Computed values

HfO2: monoclinic HfO2 with 1 C and 4 H added, in charge state +2, structure d2ddad was studied in PBEsol, where its total energy change from the initial state equals -0.30 eV. Si: the Si(001) surface with 1 Al and 3 H added, structure 6728a0 was studied in r2SCAN meta-GGA, where its total energy change from the initial state equals -0.23 eV. Within r2SCAN meta-GGA, Al2O3: α-Al2O3 with 1 C and 1 N added, and 1 Al and 2 O removed, structure 27291f is found to have a total energy change from the initial state of -1.38 eV. Within PBEsol, SiC: 4H-SiC with 1 B, 2 C and 1 N added, and 1 Si removed, in charge state +1, structure 8b9081 is found to have a total energy change from the initial state of -1.43 eV.